molybdenite (moly disulfide) (P6_3/mmc), defect pair of a substitutional Cl impurity at the S site and the H interstitial | hybrid DFT (HSE06) | metastable transition level above valence band (+2/+1) 0.60 eV | metastable transition level below conduction band (+2/+1) 0.83 eV | metastable transition level above valence band (+1/0) 0.51 eV | metastable transition level below conduction band (+1/0) 0.92 eV